DFT results

Positive charge carriers (holes) in trigonal BiScV₂O₈ (No. 164) was studied in r²SCAN + SOC, where its thermopower at 300 K for a doping level of 1e+18 cm⁻³ equals 660 μV K⁻¹, its thermopower at 300 K for a doping level of 1e+19 cm⁻³ equals 462 μV K⁻¹, its thermopower at 300 K for a doping level of 1e+20 cm⁻³ equals 269 μV K⁻¹ and its thermopower at 300 K for a doping level of 1e+21 cm⁻³ equals 102 μV K⁻¹.

Within HSE06 + SOC, holes in RhSeF (P3m1) is found to have a thermopower at 300 K for a doping level of 1e+18 cm⁻³ of 484 μV K⁻¹, a thermopower at 300 K for a doping level of 1e+19 cm⁻³ of 289 μV K⁻¹, a thermopower at 300 K for a doping level of 1e+20 cm⁻³ of 117 μV K⁻¹ and a thermopower at 300 K for a doping level of 1e+21 cm⁻³ of 32 μV K⁻¹.

Mobile electrons in tetragonal SrTe₃O₈ (No. 84) was studied in r²SCAN + SOC, where its thermopower at 300 K for a doping level of 1e+18 cm⁻³ equals -538 μV K⁻¹, its thermopower at 300 K for a doping level of 1e+19 cm⁻³ equals -342 μV K⁻¹, its thermopower at 300 K for a doping level of 1e+20 cm⁻³ equals -163 μV K⁻¹ and its thermopower at 300 K for a doping level of 1e+21 cm⁻³ equals -53 μV K⁻¹.

Mobile electrons in triclinic GaAl₃O₆ (No. 2) was studied in HSE06 + SOC, where its thermopower at 300 K for a doping level of 1e+18 cm⁻³ equals -367 μV K⁻¹, its thermopower at 300 K for a doping level of 1e+19 cm⁻³ equals -180 μV K⁻¹ and its thermopower at 300 K for a doping level of 1e+20 cm⁻³ equals -52 μV K⁻¹.

Within HSE06 + SOC, electrons in KTaB2O6 (Pmn21) is found to have a thermopower at 300 K for a doping level of 1e+18 cm⁻³ of -538 μV K⁻¹, a thermopower at 300 K for a doping level of 1e+19 cm⁻³ of -341 μV K⁻¹, a thermopower at 300 K for a doping level of 1e+20 cm⁻³ of -162 μV K⁻¹ and a thermopower at 300 K for a doping level of 1e+21 cm⁻³ of -55 μV K⁻¹.

Within r²SCAN + SOC, mobile electrons in rhombohedral Na₃VO₃S (No. 161) (remark: The electrons are so heavy that they may hop rather than move in bands, which the calculation assumes) is found to have a thermopower at 300 K for a doping level of 1e+18 cm⁻³ of -772 μV K⁻¹, a thermopower at 300 K for a doping level of 1e+19 cm⁻³ of -574 μV K⁻¹, a thermopower at 300 K for a doping level of 1e+20 cm⁻³ of -377 μV K⁻¹ and a thermopower at 300 K for a doping level of 1e+21 cm⁻³ of -190 μV K⁻¹.

Electrons in SrBiO3 (P21/c) was studied in r²SCAN + SOC (remark: The undoped crystal's own electrons and holes change the coefficient by 10 μV/K or more up to 10¹⁸ per cm³ at 600 K and up to 10¹⁹ at 900 K, and the second set's often at heavier doping and lower temperature too. Those values hang on the gap, and on giving electrons and holes the same relaxation time. r2SCAN usually makes a gap too narrow. HSE06 gives these bands a gap of 1.06 eV), where its thermopower at 300 K for a doping level of 1e+18 cm⁻³ equals -381 μV K⁻¹, its thermopower at 300 K for a doping level of 1e+19 cm⁻³ equals -194 μV K⁻¹, its thermopower at 300 K for a doping level of 1e+20 cm⁻³ equals -80 μV K⁻¹ and its thermopower at 300 K for a doping level of 1e+21 cm⁻³ equals -36 μV K⁻¹.

Mobile electrons in tetragonal Nb₂Co₂InSb (No. 122) was studied in r²SCAN + SOC (remark: The undoped crystal's own electrons and holes change the coefficient by 10 μV/K or more up to 10¹⁸ per cm³ at 600 K and up to 10¹⁹ at 900 K, and the second set's often at heavier doping and lower temperature too. Those values hang on the gap, and on giving electrons and holes the same relaxation time. HSE06 gives these bands a gap of 0.89 eV), where its thermopower at 300 K for a doping level of 1e+18 cm⁻³ equals -616 μV K⁻¹, its thermopower at 300 K for a doping level of 1e+19 cm⁻³ equals -420 μV K⁻¹, its thermopower at 300 K for a doping level of 1e+20 cm⁻³ equals -236 μV K⁻¹ and its thermopower at 300 K for a doping level of 1e+21 cm⁻³ equals -89 μV K⁻¹.

Positive charge carriers (holes) in 27R-SiC (No. 160) was studied in HSE06 + SOC, where its thermopower at 300 K for a doping level of 1e+18 cm⁻³ equals 586 μV K⁻¹, its thermopower at 300 K for a doping level of 1e+19 cm⁻³ equals 388 μV K⁻¹ and its thermopower at 300 K for a doping level of 1e+20 cm⁻³ equals 196 μV K⁻¹.

Electrons in Ge2TeSe (Pmc21) was studied in HSE06 + SOC, where its thermopower at 300 K for a doping level of 1e+18 cm⁻³ equals -428 μV K⁻¹, its thermopower at 300 K for a doping level of 1e+20 cm⁻³ equals -80 μV K⁻¹ and its thermopower at 300 K for a doping level of 1e+21 cm⁻³ equals -34 μV K⁻¹.

Within r²SCAN + SOC, positive charge carriers (holes) in monoclinic Bi₂TeO₆ (No. 14) (remark: The holes are so heavy that they may hop rather than move in bands, which the calculation assumes) is found to have a thermopower at 300 K for a doping level of 1e+18 cm⁻³ of 797 μV K⁻¹, a thermopower at 300 K for a doping level of 1e+19 cm⁻³ of 599 μV K⁻¹, a thermopower at 300 K for a doping level of 1e+20 cm⁻³ of 402 μV K⁻¹ and a thermopower at 300 K for a doping level of 1e+21 cm⁻³ of 210 μV K⁻¹.

Within r²SCAN + SOC, holes in GaAl4Sb5 (Imm2) (remark: The undoped crystal's own electrons and holes change the coefficient by 10 μV/K or more up to 10¹⁸ per cm³ at 900 K, and the second set's often at heavier doping and lower temperature too. Those values hang on the gap, and on giving electrons and holes the same relaxation time. r2SCAN usually makes a gap too narrow. HSE06 gives these bands a gap of 1.38 eV) is found to have a thermopower at 300 K for a doping level of 1e+18 cm⁻³ of 424 μV K⁻¹, a thermopower at 300 K for a doping level of 1e+19 cm⁻³ of 233 μV K⁻¹, a thermopower at 300 K for a doping level of 1e+20 cm⁻³ of 85 μV K⁻¹ and a thermopower at 300 K for a doping level of 1e+21 cm⁻³ of 26 μV K⁻¹.